Computed values

Task: estimate the r²SCAN result for OsNpNaO6 [P-31c].
Answer: magnetic moment per atom 0.00 μB/atom

Q: What does HSE give for the (101) surface plane of Mn2BaGe2 [I4/mmm] (7.7 Å thick film)?
A: The magnetic moment per atom is 1.20 μB/atom.

Q: What does r²SCAN give for CuY2O4 [Cmce]?
A: The magnetic moment per atom is 0.00 μB/atom.

Q: What does r²SCAN give for OsCa3Na3O8 [R-3m]?
A: The magnetic moment per atom is 0.07 μB/atom.

Q: What does r²SCAN give for Sc3GaO6 [Ia-3]?
A: The magnetic moment per atom is 0.00 μB/atom.

Task: estimate the r²SCAN result for CaMg3Nb5 [P3m1].
Answer: magnetic moment per atom 0.19 μB/atom

Task: estimate the r2SCAN+U result for V2Ni2O7 [P2_1/c].
Answer: magnetic moment per atom 0.00 μB/atom

Task: estimate the r2SCAN+rVV10 result for V2AuTe6 [C2/m].
Answer: magnetic moment per atom 0.00 μB/atom

Q: What does GGA-PBEsol give for Pd5VTe [P4/mmm] (+1.5% strain along [001], no Poisson relaxation)?
A: The magnetic moment per atom is 0.00 μB/atom.

Task: estimate the r2SCAN+rVV10 result for RuTi2O7 [P4_2/mnm].
Answer: magnetic moment per atom 0.00 μB/atom

Q: What does r²SCAN give for RuBiSr2O6 [P2_1/c]?
A: The magnetic moment per atom is 0.00 μB/atom.

Task: estimate the r²SCAN result for Y4GeS3 [Pm-3m].
Answer: magnetic moment per atom 0.00 μB/atom

Task: estimate the r2SCAN+U result for MoPbO3 [Fd-3m].
Answer: magnetic moment per atom 0.30 μB/atom

Q: What does r²SCAN give for Sn2Ga2Ir4Cs [I4/mmm]?
A: The magnetic moment per atom is 0.00 μB/atom.

Task: estimate the GGA-PBEsol result for Na3ReH6 [Fm-3m].
Answer: magnetic moment per atom 0.20 μB/atom

Task: estimate the r²SCAN result for Fe2La3Si2N3 [I4/mmm].
Answer: magnetic moment per atom 0.39 μB/atom